First-principles data

| crystal | space group | method | formation energy [eV per atom] |
|---|---|---|---|
| Al2HfN3 | P-3m1 | r2SCAN | -1.43 |